## rock-salt ScS (Fm-3m), [110] axis strained uniaxially by +1.2%
DFT-HSE06 results
lowest optical phonon at the zone centre (negative if imaginary): 322.6 cm⁻¹

## tetragonal Ba2Au (I4/mmm)
DFT-r2SCAN results
lowest optical phonon at the zone centre (negative if imaginary): 49.09 cm⁻¹

## orthorhombic Ta7Al (Cmmm)
DFT-PBEsol results
lowest optical phonon at the zone centre (negative if imaginary): 83.40 cm⁻¹
electron-phonon coupling constant λ: 1.000
electrons' mean free path at 300 K: 1.973 nm

## monoclinic SnGeSeTe (P2_1/m)
rVV10 results
lowest optical phonon at the zone centre (negative if imaginary): 24.35 cm⁻¹

## tetragonal Ba2IrZnN (P4/mmm), [110] axis strained uniaxially by -1%
N12 results
lowest optical phonon at the zone centre (negative if imaginary): -42.41 cm⁻¹

## Al3As2Sb (P63mc)
DFT-PBEsol results
lowest optical phonon at the zone centre (negative if imaginary): 34.64 cm⁻¹

## Ca2ScN3 (Immm)
DFT-PBEsol results
lowest optical phonon at the zone centre (negative if imaginary): 182.9 cm⁻¹

## Cu3Au-type VPt3, [001] axis strained uniaxially by -3%
DFT-PBEsol results
lowest optical phonon at the zone centre (negative if imaginary): 105.7 cm⁻¹

## monoclinic Au2CO3 (P2_1/m)
DFT-r2SCAN results
lowest optical phonon at the zone centre (negative if imaginary): 28.86 cm⁻¹

## tetragonal LaTi2NiPd (I4mm)
DFT-r2SCAN results
lowest optical phonon at the zone centre (negative if imaginary): 107.2 cm⁻¹

## tetragonal ordered GaP0.8Sb0.2 (I-4m2)
PET-OMat-S (machine-learned potential) results
lowest optical phonon at the zone centre (negative if imaginary): 54.21 cm⁻¹
mean lattice thermal conductivity at 300 K: 19.41 W/(m K)
lattice thermal conductivity across the c axis at 300 K: 23.65 W/(m K)
mean lattice thermal conductivity at 300 K with a single isotope of each element: 20.00 W/(m K)

## NbCo2Zn (Fm-3m), -1.2% biaxial strain in the (001) plane
DFT-r2SCAN results
lowest optical phonon at the zone centre (negative if imaginary): 204.8 cm⁻¹

## 4Hb-TaS2
r²SCAN+D3(BJ) results
lowest optical phonon at the zone centre (negative if imaginary): 19.45 cm⁻¹

## TiCuZnSn (Pmmm)
DFT-HSE06 results
lowest optical phonon at the zone centre (negative if imaginary): 86.19 cm⁻¹

## Nb2ZnC (P63/mmc), +2% biaxial strain in the (10-10) plane, other dimensions held
DFT-HSE06 results
lowest optical phonon at the zone centre (negative if imaginary): 64.72 cm⁻¹

## tetragonal CoPdPt2N (P4/mmm)
DFT-PBEsol results
lowest optical phonon at the zone centre (negative if imaginary): -132.8 cm⁻¹